We ran PET-OMat-S (machine-learned potential) on tetragonal Cd4ZnS5 (I-4, tetragonal) and found that its volume of the unit cell is 496.6 Å³, its number of formula units Z is 2 and its volume per atom is 24.83 Å³.

When orthorhombic SnPb3S3Se (Pmmm, orthorhombic) is calculated with HSEsol, the cell volume is 207.0 Å³ and the number of atoms in the cell is 8.

We ran MEAM (force field) on orthorhombic Pt5Cu (Amm2, orthorhombic) and found that its unit-cell volume (12 atoms) is 175.8 Å³.

We ran DFT (r2SCAN) on tetragonal Zr3Al (I4/mmm, tetragonal) and found that its unit cell volume (Z = 2) is 169.4 Å³.

When zinc blende BP (F-43m, cubic) is calculated with MS2, the volume of the unit cell is 92.41 Å³, the number of atoms in the cell is 8 and the volume per atom is 11.55 Å³.

We ran DFT (r2SCAN) on cubic NaBiHf2O6 (Fm-3m, cubic) and found that its volume of the unit cell (Z = 4) is 540.0 Å³.

When tetragonal GeIn2Te4 (I-4, tetragonal) is calculated with hybrid DFT (HSE06), the unit cell volume (14 atoms) is 526.0 Å³.

We ran DFT (r2SCAN) on tetragonal Ti5FeNi4 (P4/mmm, tetragonal) and found that its conventional cell volume is 133.6 Å³ and its number of atoms in the cell is 10.

When chalcopyrite MgSnAs2 is calculated with DFT (r2SCAN), the unit cell volume (16 atoms) is 443.0 Å³.

When rutile-type SiO2 is calculated with BKS (force field), the volume of the conventional unit cell (Z = 2) is 45.75 Å³.

We ran PET-OMat-S (machine-learned potential) on monoclinic Zn2SnGeN4 (Pc, monoclinic) and found that its volume of the unit cell is 205.3 Å³ and its number of atoms in the cell is 16.

We ran DFT (LDA) on monoclinic ZrTiSi4 (C2/m, monoclinic) and found that its volume of the conventional unit cell (24 atoms) is 357.0 Å³.

When hexagonal BaMn(CO3)F2 (P63/m, hexagonal) is calculated with r2SCAN+U, the cell volume (16 atoms) is 206.2 Å³.

We ran PBEsol+U on tetragonal Y2CuZnBi2O2 (P-4m2, tetragonal) and found that its unit cell volume is 155.5 Å³ and its number of atoms in the cell is 8.

When cubic Hf6WSi (Pm-3, cubic) is calculated with MS-PBEl, the cell volume V is 155.7 Å³, the number of atoms in the cell is 8 and the volume per atom is 19.46 Å³.

When trigonal TiO2 (P-3m1, trigonal) is calculated with vdW-DF2, the conventional cell volume is 37.47 Å³ and the number of formula units Z is 1.

When orthorhombic SbTaSe4 (Cmmm, orthorhombic) is calculated with MACE-MPA-0 (machine-learned potential), the volume of the unit cell (Z = 2) is 328.6 Å³.

We ran DFT (r2SCAN) on orthorhombic GeNBr (Pca21, orthorhombic) and found that its cell volume V is 260.9 Å³ and its number of atoms in the cell is 12.

We ran DFT (r2SCAN) on hexagonal Mn4Sb3As (P-6m2, hexagonal) and found that its volume of the unit cell is 165.2 Å³ and its number of formula units Z is 1.

When orthorhombic BaAgIn2Ge (Imm2, orthorhombic) is calculated with DFT (r2SCAN) (remark: doubtful: it relaxed to a cell whose proportions differ from the given one's by over 8%), the volume of the unit cell (10 atoms) is 263.4 Å³.

We ran DFT-PBE on orthorhombic Nb2CSi (Pmmn, orthorhombic) and found that its cell volume V is 114.1 Å³ and its number of atoms in the cell is 8.

When MgVNi6 (P4/mmm) is calculated with DFT (r2SCAN), the cell volume V is 89.76 Å³, the number of formula units Z is 1 and the volume per atom is 11.22 Å³.

When orthorhombic HfTiV2Ge2 (Cmcm, orthorhombic) is calculated with DFT (r2SCAN), the unit cell volume is 377.9 Å³ and the number of formula units Z is 4.

We ran DFT (r2SCAN) on hexagonal La3ScAs5 (P63/mcm, hexagonal) and found that its volume of the unit cell (Z = 2) is 433.1 Å³ and its volume per atom is 24.06 Å³.

When Mg2ZnS3 (I-4m2) is calculated with PET-OMAD-S (machine-learned potential), the unit cell volume (12 atoms) is 256.7 Å³ and the volume per atom is 21.39 Å³.

When tetragonal Nb3S2 (I4/mmm, tetragonal) is calculated with BEEF-vdW, the unit-cell volume (10 atoms) is 182.9 Å³.

We ran MACE-MPA-0 (machine-learned potential) on orthorhombic MgZn2O3 (Cmc21, orthorhombic) and found that its unit cell volume (Z = 4) is 295.2 Å³.

When orthorhombic Ba2CaGa (Cmmm, orthorhombic) is calculated with DFT (r2SCAN), the cell volume (16 atoms) is 715.4 Å³.

When bcc Ag is calculated with DFT (LDA), the cell volume V (2 atoms) is 32.30 Å³.

When NaAlGeSe4 (I-4) is calculated with PET-OMAD-S (machine-learned potential), the volume of the conventional unit cell is 371.7 Å³ and the number of atoms in the cell is 14.

When rhombohedral SrCaBr2 (R-3m, rhombohedral) is calculated with r2SCAN-L, the unit cell volume (hexagonal axes) is 472.7 Å³, the number of formula units Z is 3 and the volume per atom is 39.39 Å³.

When hexagonal MnNiGe (P63/mmc, hexagonal) is calculated with DFT-PBEsol, the volume of the conventional unit cell is 71.91 Å³ and the number of formula units Z is 2.